{"compound": "Ag₃F₇Ir", "space_group": "Cm, no. 8", "method": "PBEsol+U", "maximum e33 over all directions [C/m²]": 0.50, "unsigned hydrostatic piezo coefficient dh [pC/N]": 6.0, "max. coupling kt² [%]": 4.7, "largest effective e31 of a substrate-clamped film [C/m²]": 0.42, "largest energy harvesting figure of merit e31,f²/ε [GPa]": 2.1}
{"compound": "Ba2YInSe5", "space_group": "Cmc21", "method": "r2SCAN+rVV10 and r2SCAN", "maximum e33 over all directions [C/m²]": 0.21, "longitudinal d_max [pC/N]": 4.5, "highest shear-mode piezoelectric charge coefficient [pC/N]": 7.1, "unsigned hydrostatic piezo coefficient dh [pC/N]": 3.7, "max. longitudinal piezo voltage constant g [mV m/N]": 38.7, "max. coupling kt² [%]": 0.6}
{"compound": "InCrSbO6", "space_group": "P42nm", "method": "r2SCAN+U and HSE06", "maximum e33 over all directions [C/m²]": 0.47, "longitudinal d_max [pC/N]": 4.1, "highest shear-mode piezoelectric charge coefficient [pC/N]": 10.7, "unsigned hydrostatic piezo coefficient dh [pC/N]": 0.1, "max. longitudinal piezo voltage constant g [mV m/N]": 19.2, "max. coupling kt² [%]": 0.4}
{"compound": "MgHgCd2S4", "space_group": "I-42m", "method": "r2SCAN+rVV10 and r2SCAN", "maximum e33 over all directions [C/m²]": 0.46, "longitudinal d_max [pC/N]": 9.3, "highest shear-mode piezoelectric charge coefficient [pC/N]": 16.3, "unsigned hydrostatic piezo coefficient dh [pC/N]": 0.0, "max. longitudinal piezo voltage constant g [mV m/N]": 97.6, "max. coupling kt² [%]": 2.5}